Simulation summary

MgLa2TiO6 (R-3); PBEsol; cell volume V (hexagonal axes): 358.6 Å³; number of atoms in the cell: 30